First-principles data

[PBEsol] Ga5ScN6 (Pmm2): cell volume (12 atoms) = 142.0 Å³, volume per atom = 11.83 Å³
[r2SCAN] Mn4NiIr2Ga (I-4m2): cell volume = 214.4 Å³, number of formula units Z = 2